First-principles data

* Ru$_2$B$_3$ (P6$_3$/mmc): r²SCAN worst-axis resistivity scaling figure of merit ρ$_0$ × λ 19.4 ×10⁻¹⁶ Ω m²
* CrIrTe$_4$ (C2/m): r²SCAN+rVV10 worst-axis resistivity scaling figure of merit ρ$_0$ × λ 50.3 ×10⁻¹⁶ Ω m²
* CaPdBi$_3$ (Amm2): r²SCAN+rVV10 worst-axis resistivity scaling figure of merit ρ$_0$ × λ 42.7 ×10⁻¹⁶ Ω m²
* PdPt$_2$Cu (P4/mmm): r²SCAN worst-axis resistivity scaling figure of merit ρ$_0$ × λ 7.05 ×10⁻¹⁶ Ω m², current spin polarisation P 2 %
* ZrTi4N (C2/c): r²SCAN worst-axis resistivity scaling figure of merit ρ$_0$ × λ 42.8 ×10⁻¹⁶ Ω m²
* ScTe4 (P4/mcc): r²SCAN+rVV10 worst-axis resistivity scaling figure of merit ρ$_0$ × λ 238 ×10⁻¹⁶ Ω m²
* Sc$_6$As$_2$PS$_3$ (C2/m): r²SCAN worst-axis resistivity scaling figure of merit ρ$_0$ × λ 18.4 ×10⁻¹⁶ Ω m²
* La$_8$SiAs$_3$Te$_4$ (R$\bar{3}$m): r²SCAN+rVV10 worst-axis resistivity scaling figure of merit ρ$_0$ × λ 29.7 ×10⁻¹⁶ Ω m²
* Y$_2$Al$_2$SnSi (Amm2): r²SCAN worst-axis resistivity scaling figure of merit ρ$_0$ × λ 33.2 ×10⁻¹⁶ Ω m²
* DyRhIn (P$\bar{6}$2m): r²SCAN worst-axis resistivity scaling figure of merit ρ$_0$ × λ 25.0 ×10⁻¹⁶ Ω m²
* Ti3Ni12Sb (P4/mmm): r²SCAN worst-axis resistivity scaling figure of merit ρ$_0$ × λ 104 ×10⁻¹⁶ Ω m²
* BaCaRhIn$_2$ (P4/mmm): r²SCAN worst-axis resistivity scaling figure of merit ρ$_0$ × λ 27.1 ×10⁻¹⁶ Ω m²